Simulation summary

Crystal	Space group	Method	Formation energy [eV/atom]
Hf$_{2}$Ti$_{5}$N$_{7}$	R$\bar{3}$m	DFT-PBEsol	-1.88
Cd$_{2}$Ta$_{2}$O$_{7}$	C2/m	SevenNet-l3i5 (machine-learned potential)	-2.22